According to HSE, Pb3Nb2HfO9 (P-3m1) has a formation energy per atom of -2.13 eV atom⁻¹.
At the r²SCAN+rVV10 level, C7H4O2ClF (P-1, no. 2) shows a G of 6.9 GPa, an elastic modulus (E) of 18.2 GPa, a transverse contraction ratio of 0.31, a volumetric mass density of 1.84 g/cm³, a K of 14.1 GPa and a universal elastic anisotropy index of 7.4.
According to r²SCAN, Ba2Sr5Mg (Pbam, no. 55) has a barium 5p occupation number per atom of 6.0 and a mean energy of the filled barium 5p states measured from the Fermi level of -14.49 eV.
According to r²SCAN+rVV10, C4H14Al2N2O10P2 (P21/c, no. 14) has an average self-force constant of N of 875 N/m, an average self-force constant of H of 238 N/m, an average self-force constant of Al of 387 N/m, an average self-force constant of C of 846 N/m, an average self-force constant of P of 1045 N/m and an average self-force constant of O of 388 N/m.
According to r²SCAN, TiCrRhZn (F-43m, no. 216) has a shortest Cr–Zn bond length of 2.63 angstrom, a shortest Ti–Cr bond length of 2.63 angstrom and a shortest Ti–Rh bond length of 2.63 angstrom.
At the r²SCAN + spin-orbit coupling level, Na2BaV2O7 (R32, no. 155) shows a valence-band spin splitting Δ_v of 3 meV, a k-linear spin-splitting coefficient of the valence band of 0.05 eV Å, a conduction-band spin splitting of 13 meV and a conduction-band spin-splitting constant α of 0.22 eV Å.
At the r²SCAN level, Ti4MoC5 (P63/mmc, no. 194) shows a total magnetic moment per atom of 0.00 μ_B/atom.
According to r²SCAN, BeSnAsP (Cc, no. 9) has a formation energy per atom of -0.27 eV atom⁻¹.
At the r²SCAN+U+rVV10 level, MnPuI6 (P-31m, no. 162) shows an unsigned quadrupole coupling constant (QCC) of I of 398 MHz and a highest I NQR frequency of 106 MHz.
According to GGA-PBEsol, Ga5AlN3P3 (P3m1, no. 156) has a calculated E_g of 0.00 eV.
According to MACE-MPA-0+D3(BJ) (machine-learned potential), NaFeO6Cl (P312, no. 149) (remark: doubtful: it relaxed to a cell whose proportions differ from the given one's by over 8%) has a B_0 of 60 GPa.
According to r²SCAN, Y3Pd (Pnma, no. 62) has a density of electronic states at ε_F of 0.92 per eV per atom.
According to r²SCAN, the (11-20) surface of LaYSeS (R3m) (4.0 Å film) has an electron work function of 2.56 eV.
At the r²SCAN level, K2UB2O7 (C2/c, no. 15) shows a boron 2p occupation number per atom of 1.1, a band center ε_2p − E_VBM of occupied B states of -4.29 eV, an oxygen 2p occupation number per atom of 4.7 and a band center ε_2p − E_VBM of occupied O states of -2.40 eV.
According to r²SCAN+rVV10, Ga3N2O2F11 (C2/m) has a volumetric mass density of 3.52 g/cm³, a formation energy ΔE_cp relative to the most competing phases of 8 meV per atom and a cohesive energy of 4.02 eV atom⁻¹.
At the r²SCAN+rVV10 level, the interface between Mo(110) and corundum-type Al2O3(01−12) (remark: this method failed a lab check: a work of adhesion's change between two substrates) shows a work of separation of 1.82 J/m², a work of adhesion W_ad (at most 2γ_metal) of 1.82 J/m² and a Young contact angle θ_Y of 117 °.